DFT results

compound	theory	hole barrier from SrGeO3 into LaAlO3 [eV]	computed Eg(SrGeO3) [eV]	computed Eg(LaAlO3) [eV]
SrGeO3/LaAlO3 heterojunction, strained to SrGeO3 (001)	a dielectric-dependent hybrid+SOC	-0.056	2.571	5.641